Calculated properties

Calculations on Ca3MoO6 (R-3) with G₀W₀@r2SCAN yield a calculated G0W0 band gap to which the spectrum is shifted of 4.57 eV and a one-shot GW band gap of 4.57 eV.